compound, symmetry, case, method, result
orthorhombic Co5Ni2Rh(100) surface, Pmmn, 4.0 Å slab, DFT-HSE06, calculated band gap 0.00 eV
Ir3InB2, Pmma, -, DFT-r2SCAN, colour CIELAB (L*) 73; colour CIELAB (a*) 0.00; colour CIELAB (b*) 2; colour CIELAB (C*) 2